Simulation summary

BaSrMg2In2 (P-3m1, #164) by r²SCAN → optical absorption per unit volume of a small spherical particle in water between 400 and 700 nm 21 μm²/μm³, optical absorption per unit volume of a small spherical particle in water between 700 and 1350 nm 6.8 μm²/μm³
SrLaAuIn (F-43m, #216) by r²SCAN → optical absorption per unit volume of a small spherical particle in water between 400 and 700 nm 30 μm²/μm³, optical absorption per unit volume of a small spherical particle in water between 700 and 1350 nm 6.5 μm²/μm³
Nb5Pd4P4 (I4/m, #87) by r²SCAN → ρλ along the worst axis 24.5 ×10⁻¹⁶ Ω m²
LaFe3IrSb12 (R-3, #148), temperature: 300 by r²SCAN → r2SCAN-BTE phonon thermal conductivity at 300 K, maximised over all directions 3.37 W/(m K), directionally averaged lattice thermal conductivity κ_l at 300 K for a monoisotopic composition (Peierls–Boltzmann equation, r2SCAN) 3.29 W/(m K), fractional four-phonon contribution to the inverse lifetime of heat-carrying phonons at 300 K from Boltzmann transport theory at the r2SCAN level 9.0 %, phonon mean free path at 50% cumulative lattice thermal conductivity at 300 K (BTE, r2SCAN) 59.1 nm, lattice contribution to the thermal conductivity along a at 300 K (Boltzmann transport, r2SCAN functional) 3.22 W/(m K), κ_L along b at 300 K (r2SCAN, phonon BTE) 3.22 W/(m K)
ZrTa2W3 (P4/mmm, #123) by GGA-PBEsol (remark: without LO-TO splitting) → top zone-centre optical mode 210 cm-1
Mo2CoRh5 (Amm2, #38) by r²SCAN → Mo 4d electron count per atom (filled states) 5.1, normalized first moment of the occupied Mo 4d projected density of states about E_F -3.32 eV, Co 3d electron count per atom (filled states) 7.6, normalized first moment of the occupied Co 3d projected density of states about E_F -2.70 eV, Rh 4d electron count per atom (filled states) 8.2, normalized first moment of the occupied Rh 4d projected density of states about E_F -3.40 eV
GaAl3Sb4 (Pmm2, #25) by LDA → calculated band gap E_g 0.78 eV
Rb2NaMg2H7 (I4/mmm, #139) by r²SCAN → Mg quadrupolar asymmetry parameter η_Q 0.00, Mg quadrupolar coupling constant C_Q (absolute value) 4.31 MHz, maximum magnesium nuclear quadrupole resonance (NQR) frequency 1.29 MHz
U4Ir7Ge6 (Im-3m, #229) by r²SCAN → enthalpy of formation -0.69 eV atom⁻¹
K2HfBrI5 (I4mm, #107) by r²SCAN → calculated smallest direct gap 2.365 eV
Sc3Nb2C4 (C2/m, #12) by r²SCAN → Nb-site V_zz -16.9 ×10²¹ V/m², Nb quadrupolar asymmetry parameter η_Q 0.51, Nb quadrupolar coupling constant C_Q (absolute value) 130 MHz, maximum niobium nuclear quadrupole resonance (NQR) frequency 21.3 MHz
KAlS2 (C2/c, #15) by HSE → enthalpy of formation -1.41 eV atom⁻¹
BaRuO4F (P-1) by HSE → high-frequency relative permittivity 3.11, RI 1.76, refractive index anisotropy (Δn) 0.043, optical reflectivity at photon energies below E_g 0.076, high-frequency polarizability α_∞ 11.4 Å³ per formula unit
Cs2La3Th3Ge5Se7 (P1, #1) by GGA-PBEsol → crystal density 6.16 g/cm³, formation energy ΔE_cp relative to the most competing phases 152 meV/atom, total density of states (TDOS) at E_F 0.18 per eV per atom
CaRhSi (P4/nmm, #129) by r²SCAN → stiffness matrix element C11 178 GPa, stiffness matrix element C12 66.4 GPa, stiffness matrix element C13 46.6 GPa, stiffness matrix element C33 80.2 GPa, stiffness matrix element C44 46.5 GPa, stiffness matrix element C66 99.7 GPa
C11H15N5S (P-1) by r2SCAN+rVV10 → shortest H–N bond length 1.02 Å, shortest C–H bond length 1.08 Å, shortest C–N bond length 1.18 Å, shortest C–S bond length 1.81 Å
alpha-Ti (P6_3/mmc, #194), substitutional strontium atom (Sr_Ti), doped with 5.56% strontium by optPBE-vdW → mean density of states in a window of roughly ±0.4 eV centred on E_F 1.372 states/eV per atom
C17H17NO2S (P21) by HSE → calculated minimum vertical gap between the valence and conduction bands 4.27 eV, calculated band gap with SOC 4.24 eV
K2Be2Si6O15 (Cmc2_1, #36) by r²SCAN (remark: signs depend on the cell's orientation) → electro-optic coefficient r23 -0.20 pm/V, electro-optic coefficient r51 0.07 pm/V, electro-optic coefficient r13 0.06 pm/V, electro-optic coefficient r42 0.06 pm/V, electro-optic coefficient r33 0.03 pm/V
cubic perovskite CsCdF3, holes by HSE06 + spin-orbit coupling → thermopower S with 1e+18 carriers/cm³ at 300 K 696 μV K⁻¹, thermopower S with 1e+19 carriers/cm³ at 300 K 497 μV K⁻¹, thermopower S with 1e+20 carriers/cm³ at 300 K 299 μV K⁻¹, thermopower S with 1e+21 carriers/cm³ at 300 K 105 μV K⁻¹
cubic perovskite BaCeO3 by r²SCAN → Ba 5p electron count per atom (filled states) 5.9, centre of gravity of the occupied Ba 5p states with respect to the top of the valence band -11.74 eV, Ce 5d electron count per atom (filled states) 1.6, centre of gravity of the occupied Ce 5d states with respect to the top of the valence band -2.49 eV, Ce 4f electron count per atom (filled states) 0.9, centre of gravity of the occupied Ce 4f states with respect to the top of the valence band -1.06 eV
Y6Te2Se (C2/m, #12) by r2SCAN+rVV10 (remark: metallic, and in good metals electrons carry most of the heat) → bulk-to-shear modulus ratio 1.76, speed of longitudinal sound waves 4.36 km/s, transverse speed of sound 2.48 km/s, mean sound velocity v_m 2.75 km/s, Debye characteristic temperature 270 K, glass limit of κ_lat 0.56 W/(m K)
Au (001)–ilmenite-structured MgTiO3 (10−14) interface by r2SCAN+rVV10 (remark: this method failed a lab check: a work of adhesion's change between two substrates) → ideal work of separation 0.75 J/m^2, W_adh (upper limit 2 × metal surface energy) 0.75 J/m^2, equilibrium wetting angle θ_eq 117 °
HgS (P6_3/m, #176) by HSE06 + spin-orbit coupling → relaxation-time-normalized electrical conductivity of the undoped crystal at 600 K 0.0048 ×10¹⁸ per Ω m s, relaxation-time-normalized electrical conductivity of the undoped crystal at 900 K 0.074 ×10¹⁸ per Ω m s